Computed values

compound  space group  case  functional  ΔE vs. the undeformed cell [meV per atom]  tension-positive uniaxial stress [GPa]
orthorhombic LaGaO3 (lanthanum gallate)  No. 74  uniaxial [001] strain of -1.5%  MACE-MPA-0+D3(BJ) (machine-learned potential)  2.192  -3.922